First-principles data

Compound, Space group, System, Theory, Remark, Result
YCuO3, "Pbcm, #57", calculated at 300 K, r2SCAN, -, lattice thermal conductivity 10 W/(m K); isotopically pure lattice thermal conductivity 10 W/(m K); lattice thermal conductivity in 100 nm grains 6.0 W/(m K); lattice thermal diffusivity 3.9 mm²/s; isochoric heat capacity 2.64 MJ/(m³ K); heat capacity weighted anharmonic linewidth percent of frequency 1.7
cubic Y2O3, "Ia-3, #206", Ge–O complex (Ge_{Y}–O_{i}), r2SCAN, Ge_Y–O_i(-1) is lower with its parts further apart, transition level above valence band (+1/-1) 1.31 eV; transition level above valence band (-1/-3) 3.19 eV
Fd-3m Y2Ti2O7(110) on F-43m CdS(110), -, -, r2SCAN+rVV10 with HSE06 band edges, -, valence offset (film less substrate) -1.15 eV; conduction offset (film less substrate) 1.24 eV
Hg2MgZn3S6, "Cm, #8", -, B3LYP, -, computed band gap 2.16 eV